hexagonal Ba$_4$Al$_8$O$_{15}$ (P6$_3$22, no. 182); r2SCANh; unit cell volume: 814.9 Å³; number of atoms in the cell: 54